DFT results

Compound & Space group & Theory & Lowest optical phonon frequency at Γ (imaginary shown as negative) [cm^-1] \\
\hline
orthorhombic TiCdAg2S2Te2 & Fmm2, No. 42 & rev-vdW-DF2 & 24.64 \\
cubic Ni4MnSc & F-43m, No. 216 & HSE06 & 123.1 \\